{"formula": "barium copper arsenide (BaCuAs)", "sg": "P-6m2, #187", "xc": "rSCAN", "cell volume [Å³]": 75.40, "number of formula units Z": 1}
{"formula": "BaEr3O4N", "sg": "Cmc21, #36", "xc": "GGA-PBE", "cell volume V (36 atoms) [Å³]": 555.5}